Crystal  Symmetry  Method  Remark  Result
Ag2FeInO4  P-3m1  r2SCAN+U  -  cell volume V (Z = 1) 109.0 Å³
Cu2Rh4Zr5Hf  I4mm, #107  OFR2  -  cell volume V 411.6 Å³; number of formula units Z 2
In3Al3Co8Mn2  Pm, #6  PBEsol  -  cell volume V 200.4 Å³; number of formula units Z 1
NaCl-type RbH  -  PBEsol  -  cell volume V 208.1 Å³; number of atoms in the cell 8
Au3KTe2  P-3m1, #164  r2SCAN+rVV10  -  cell volume V 187.0 Å³; number of formula units Z 1
NiK4O4  I-42m, #121  r2SCAN  -  cell volume V (Z = 2) 434.5 Å³
CuSr2GeSi2  Fmmm, #69  r2SCAN  -  cell volume V 1104 Å³; number of formula units Z 8
SrMgNF  R3m, #160  r2SCAN  doubtful: two programs disagree under PBEsol  cell volume V (hexagonal axes) 215.7 Å³; number of formula units Z 3; volume per atom 17.97 Å³
CaSiTeO6  P312  r2SCAN  -  cell volume V 106.5 Å³; number of formula units Z 1; volume per atom 11.83 Å³
V3Mg2O8  C2/m, #12  r2SCAN+U  -  cell volume V 273.0 Å³; number of atoms in the cell 26
kalsilite (KAlSiO4)  P63  SevenNet-l3i5 (machine-learned potential)  -  cell volume V 209.9 Å³; number of formula units Z 2; volume per atom 14.99 Å³
Co2Nb  C2/m, #12  PET-OMat-S (machine-learned potential)  -  cell volume V (Z = 4) 154.9 Å³
GaCu2Ni3  Cmmm, #65  r2SCAN  -  cell volume V (12 atoms) 134.3 Å³; volume per atom 11.19 Å³
Cd3SSe2  P31m  r2SCAN0  -  cell volume V 328.3 Å³; number of atoms in the cell 12
Mn2CSb  P63/mmc, #194  HSE06  doubtful  cell volume V 126.7 Å³; number of formula units Z 2
SnHfCd4O8  P2/m, #10  MACE-MPA-0 (machine-learned potential)  -  cell volume V 186.1 Å³; number of atoms in the cell 14
Tl2Ta3S6  R32, #155  HSE06  -  cell volume V (hexagonal axes, 33 atoms) 714.3 Å³; volume per atom 21.64 Å³
BiGa  Pm-3m, #221  PBEsol  -  cell volume V 49.08 Å³; number of atoms in the cell 2; volume per atom 24.54 Å³
AlGa2TlAs4  I-42m, #121  r2SCAN  -  cell volume V 391.9 Å³; number of atoms in the cell 16; volume per atom 24.49 Å³
Cu3AsP  P42/nmc, #137  r2SCAN+rVV10  -  cell volume V 628.0 Å³; number of atoms in the cell 40; volume per atom 15.70 Å³
Pt4Sb  I4/m, #87  TM  -  cell volume V (10 atoms) 160.8 Å³
Ru7GeSi6  P4/mmm, #123  PBEsol  -  cell volume V 175.1 Å³; number of atoms in the cell 14
AlYN2  P4/nmm, #129  r2SCAN  -  cell volume V (Z = 2) 95.95 Å³
Cu2TaScCa  I-4m2, #119  HSE06  doubtful: it relaxed to a cell whose proportions differ from the given one's by over 8%  cell volume V 207.9 Å³; number of atoms in the cell 10
CuO  P42/mmc, #131  BLYP  -  cell volume V (Z = 2) 46.90 Å³
AlCd3Pt4  I4/mmm, #139  TM  -  cell volume V 258.3 Å³; number of formula units Z 2
Mo5VB4  P4/m, #83  r2SCAN  -  cell volume V 110.8 Å³; number of atoms in the cell 10
Al2Mg2EuN4  Cm, #8  r2SCAN  -  cell volume V (Z = 2) 220.3 Å³
ZrTiN2  P-6m2, #187  MACE-MPA-0 (machine-learned potential)  -  cell volume V (4 atoms) 43.33 Å³
ScNi4Zn  F-43m  WC  -  cell volume V (Z = 4) 297.2 Å³
MnS  P63/mmc  MACE-MPA-0 (machine-learned potential)  -  cell volume V (4 atoms) 67.76 Å³
AlCsSe2  C2/c, #15  r2SCAN  -  cell volume V (16 atoms) 557.0 Å³